Calculated properties

| compound | space group | theory | result |
|---|---|---|---|
| MgRuAl | Amm2 | r2SCAN+D3(BJ)-ATM | cell volume 176.4 Å³; number of formula units Z 4 |
| GdGa18B5N24 | P1 | r²SCAN | unit cell volume 520.8 Å³; number of atoms in the cell 48 |
| GeH<sub>2</sub>SI<sub>2</sub> | Cmc2<sub>1</sub>, No. 36 | r2SCAN+rVV10 | unit cell volume 691.7 Å³; number of formula units Z 4; volume per atom 28.82 Å³ |
| PtPd | Pmmn, No. 59 | HISS | unit cell volume 59.42 Å³; number of atoms in the cell 4; volume per atom 14.86 Å³ |
| zinc-blende ZnS | - | PBEsol+D3 | unit cell volume 152.5 Å³; number of formula units Z 4; volume per atom 19.07 Å³ |
| CrTa<sub>4</sub>NbB<sub>6</sub> | P2/m, No. 10 | OFR2 | volume of the conventional unit cell (Z = 1) 138.2 Å³; volume per atom 11.52 Å³ |
| ThCr2Si2-type SrCo<sub>2</sub>P<sub>2</sub> | - | SevenNet-0 (machine-learned potential) | volume of the unit cell (Z = 2) 167.1 Å³; volume per atom 16.71 Å³ |
| ordered LuTa<sub>0.5</sub>Nb<sub>0.5</sub>N<sub>2</sub>O | Pm, No. 6 | HSE06 | unit cell volume (10 atoms) 127.0 Å³; volume per atom 12.70 Å³ |
| Mn2F5 | P-1 | r2SCAN+U | unit cell volume 186.5 Å³; number of atoms in the cell 14 |
| Ag<sub>2</sub>HgGeTeSSe<sub>2</sub> | P1, No. 1 | PBEsol | cell volume 208.7 Å³; number of atoms in the cell 8 |
| TlGa<sub>2</sub>Al<sub>3</sub>As<sub>6</sub> | P3m1, No. 156 | GFN1-xTB (tight binding) | volume of the conventional unit cell 292.7 Å³; number of formula units Z 1 |
| AgBiSeS | P2/m, No. 10 | r2SCAN+D4 | cell volume V 186.3 Å³; number of formula units Z 2; volume per atom 23.28 Å³ |
| Ta2Mo2GeSi | P4mm | r2SCAN-L | cell volume (6 atoms) 96.18 Å³ |
| GeSiO4 | P21 | MACE-MPA-0 (machine-learned potential) | cell volume (12 atoms) 190.4 Å³; volume per atom 15.86 Å³ |
| ReNBr<sub>3</sub> | P-1, No. 2 | r2SCAN+rVV10 | volume of the unit cell 533.4 Å³; number of atoms in the cell 20 |
| Mg<sub>2</sub>Ga<sub>2</sub>O<sub>5</sub> | C2/m, No. 12 | r²SCAN | unit-cell volume (36 atoms) 361.4 Å³ |
| Ba<sub>8</sub>SrAu<sub>6</sub> | R-3, No. 148 | r2SCAN+rVV10 | unit cell volume (hexagonal axes, Z = 3) 1912 Å³ |
| Cu | Fm-3m | r²SCAN | unit cell volume (4 atoms) 45.96 Å³ |
| InAlO3 | R32 | MACE-MPA-0 (machine-learned potential) | unit-cell volume (hexagonal axes) 325.4 Å³; number of formula units Z 6 |
| Ga2GeS | I-42d | r²SCAN | unit-cell volume 353.0 Å³; number of atoms in the cell 16; volume per atom 22.06 Å³ |
| RuSi2 | Fm-3m | optB88-vdW | volume of the unit cell (12 atoms) 185.5 Å³ |
| Heusler TiRu<sub>2</sub>Ga | - | HISS | conventional cell volume 218.2 Å³; number of formula units Z 4; volume per atom 13.64 Å³ |
| TiSb | P213 | r²SCAN | conventional cell volume (Z = 4) 156.8 Å³ |
| ordered Cd<sub>0.25</sub>Hg<sub>0.25</sub>Zn<sub>0.5</sub>Te | Cm, No. 8 | PET-OMat-S (machine-learned potential) | cell volume (16 atoms) 526.1 Å³ |